DFT results

Zr3AlN [Cmcm, No. 63], uniaxial ε_[010] = +3%, ε⊥ = 0
functional: r2SCAN+rVV10
theoretical bandgap energy: 0.00 eV